Calculated properties

We ran PET-OMat-S (machine-learned potential) on half-Heusler ZrNiGe [F-43m] and found that its lowest optical phonon at the zone centre (negative if imaginary) is 209.6 cm⁻¹.
When hexagonal CuInO2 [P63/mmc] (with the lattice vectors of CuGaO2) is calculated with PBEsol, the lowest optical phonon at the zone centre (negative if imaginary) is -44.41 cm⁻¹, the mean electronic relative permittivity is 5.778 and the long-wavelength refractive index (mean over directions) is 2.404.
We ran PBEsol on trigonal InAuPtSn [P3m1] and found that its lowest optical phonon at the zone centre (negative if imaginary) is 72.57 cm⁻¹, its resistivity from phonons at 300 K (in the basal plane) is 7.992 μΩ cm, its resistivity from phonons at 300 K (along c) is 22.96 μΩ cm, its electron-phonon coupling constant λ is 0.462 and its electrons' mean free path at 300 K is 10.67 nm.
We ran PBEsol on tetragonal Ga2AlN3 [I-4m2] and found that its lowest optical phonon at the zone centre (negative if imaginary) is 172.4 cm⁻¹, its mean lattice thermal conductivity at 300 K is 116.6 W/(m K), its lattice thermal conductivity across the c axis at 300 K is 133.6 W/(m K) and its mean lattice thermal conductivity at 300 K with a single isotope of each element is 127.7 W/(m K).
We ran revPBE on tetragonal Pt2Si [I4/mmm] (under biaxial strain of +3% in the (001) plane, other dimensions fixed) and found that its lowest optical phonon at the zone centre (negative if imaginary) is 116.0 cm⁻¹.